Calculated properties

formula  symmetry  case  theory  remark  result  experimental value
AuIn2  I4/mcm, no. 140  -  HSE06  -  formation energy from the elements -0.18 eV atom⁻¹  AuIn2 (Fm-3m): formation enthalpy = -18 kcal/mol, or -0.26 eV/atom (298.15 K)
Rb2BiWO4(PO4)  Ibca  -  r2SCAN  -  effective mass of electrons 2.40 m₀  -
PdPtNi2GeSi  P4mm, no. 99  -2.4% [110] uniaxial strain, lateral dimensions fixed  r2SCAN+rVV10  -  density of electronic states g(E) within roughly 0.2 eV on either side of the Fermi level 0.162 states/eV per atom; E_strain 8.121 meV/atom; stress along the uniaxial loading direction (positive for tension) -8.805 GPa  -
Ba2Sr2AsPH2  P2_1, no. 4  (110) slab  r2SCAN+rVV10  -  E_surf 0.65 J m-2  -
La6ZnN2  I4/mmm, no. 139  -  r2SCAN+rVV10  -  electric field gradient Vzz at Zn 1.22 ×10²¹ V/m²; EFG asymmetry parameter η at the Zn site 0.00; magnitude of the Zn quadrupole coupling constant 3.59 MHz; highest NQR transition frequency for Zn 1.08 MHz; electric field gradient Vzz at N -1.58 ×10²¹ V/m²; EFG asymmetry parameter η at the N site 0.00  -
Y2Co2O7  R-3  -  r2SCAN+U  -  hull distance 56 meV/atom; theoretical density 5.70 g/cm³  -
YAlSi  I4_1md, no. 109  (110) slab, 4.3 Å slab  r2SCAN  -  work function Φ 3.78 eV  -
68.2SiO2·17.6Nb2O5·8.2ZrO2·5.9TiO2 glass  -  -  r2SCAN+rVV10  a learned potential made the glass  mean Born charge of Nb 5.08 e; mean Born charge of O -1.96 e; mean Born charge of Si 3.62 e; mean Born charge of Ti 4.59 e; mean Born charge of Zr 4.79 e  -
Y2Pt3InSi4  P-4m2, no. 115  -  r2SCAN  metallic, and in good metals electrons carry most of the heat  B/G 3.06; P-wave velocity VP 4.75 km/s; shear sound velocity 2.26 km/s; average sound velocity 2.55 km/s; Debye characteristic temperature 290 K; κ_min 0.75 W m⁻¹ K⁻¹  -
CoS2  C2/m  -  r2SCAN  -  D(EF) 0.20 per eV per atom  -
Y3Mg2Ir2PdZn  Amm2, no. 38  (011) slab, YMgPd termination above Zn and, on the other side, Mg termination above Ir  r2SCAN  -  avg. surface energy γs 1.23 J m-2; directionally averaged mean tensile surface stress f 0.7 N/m  -
CsGaGeSe3  Cmcm, no. 63  -  r2SCAN+rVV10  -  hull distance 83 meV/atom; cohesive energy (E_coh) 3.46 eV atom⁻¹; theoretical density 4.91 g/cm³  -
Sr2FeIr  R3m  -  r2SCAN+rVV10  -  Sr 4d partial density of states at the Fermi level per eV per Sr atom 0.43; Fe 3d partial density of states at the Fermi level per eV per Fe atom 0.49; Ir 5d partial density of states at the Fermi level per eV per Ir atom 0.25  -
Y3GaC  Pm-3m, no. 221  -  r2SCAN  -  ε2^inter(0.5 eV) 24; ε2^inter(0.75 eV) 18; ε2^inter(1 eV) 15; ε2^inter(1.25 eV) 14; ε2^inter(1.5 eV) 16; ε2^inter(2 eV) 16  -
Sc11Os4  Fm-3m, no. 225  -  r2SCAN  -  elastic modulus c11 157 GPa; elastic modulus c12 82.7 GPa; elastic modulus c44 27.2 GPa  -
Cu2HgSiSe2S2  C2, no. 5  300 K  r2SCAN  -  cubic-to-harmonic force ratio in percent at classical thermal displacements 22; 4ph percentage of the scattering rate of heat-carrying modes 26; coherences' conductivity κC as a percentage of total lattice thermal conductivity 7  -